DFT (PBEsol) run on Hf1 N2 V1 (#141) (remark: not the ground state) finished: cell volume V = 162.2 Å³, number of atoms in the cell = 16, volume per atom = 10.14 Å³
r2SCAN meta-GGA run on Bi1 Mg2 O6 P1 (#63) finished: cell volume V = 492.4 Å³, number of atoms in the cell = 40
r2SCAN+rVV10 run on Ag18 Bi5 Se18 W1 (#1) finished: cell volume (Z = 1) = 984.5 Å³
DFT (PBE) run on half-Heusler PdMnSb finished: unit cell volume = 240.4 Å³, number of formula units Z = 4
r2SCAN meta-GGA run on La4Pd5In (P4/mmm) finished: conventional cell volume = 232.7 Å³, number of atoms in the cell = 10
HSE06+D3 run on Au1 Cd1 Cu1 Si1 Te4 (#16) finished: conventional cell volume = 240.8 Å³, number of atoms in the cell = 8
DFT (PBEsol) run on TaNbAl6 (Cmmm) finished: unit cell volume (16 atoms) = 249.9 Å³
HSE06 hybrid DFT run on As1 B1 O6 Ti1 (#1) finished: volume of the unit cell (Z = 1) = 115.5 Å³
DFT (PBEsol) run on KInCl3 (R3) finished: conventional cell volume (hexagonal axes) = 924.6 Å³, number of formula units Z = 6
r2SCAN+rVV10 run on Ba6 Br2 Cl1 N3 (#164) finished: volume of the unit cell = 339.2 Å³, number of formula units Z = 1
r2SCAN+rVV10 run on Bi3 Fe2 Ni2 Sb1 Zr4 (#5) finished: cell volume = 467.2 Å³, number of formula units Z = 2
r2SCAN meta-GGA run on Ir1 K2 O4 Ra1 (#119) finished: volume of the unit cell = 292.0 Å³, number of atoms in the cell = 16
SevenNet-0 (machine-learned potential) run on La1 Na1 O6 Zr2 (#121) finished: unit cell volume (20 atoms) = 279.6 Å³
PET-OMat-S (machine-learned potential) run on Bi1 Cd2 Cs2 P1 (#99) finished: volume of the unit cell (6 atoms) = 215.3 Å³
r2SCAN meta-GGA run on Cu4 Ni1 (#166) finished: conventional cell volume (hexagonal axes, 15 atoms) = 168.3 Å³, volume per atom = 11.22 Å³
DFT (PBEsol) run on Ni1 Pt1 Si4 Zr2 (#6) finished: unit-cell volume (Z = 1) = 118.7 Å³, volume per atom = 14.84 Å³